{"formula": "K2AgSbCl6", "sg": "Fm-3m", "xc": "PBEsol", "unit cell volume (40 atoms) [Å³]": 1146, "volume per atom [Å³]": 28.65}
{"formula": "TlSnF3", "sg": "Cc", "xc": "r²SCAN", "unit cell volume [Å³]": 1613, "number of formula units Z": 16}
{"formula": "TlAgRb2I4", "sg": "P2/m", "xc": "SevenNet-0+D3(BJ) (machine-learned potential)", "unit cell volume (8 atoms) [Å³]": 332.8, "volume per atom [Å³]": 41.59}
{"formula": "ZnAg2SiO4", "sg": "I-4", "xc": "MACE-MPA-0+D3(BJ) (machine-learned potential)", "unit cell volume (Z = 2) [Å³]": 210.4, "volume per atom [Å³]": 13.15}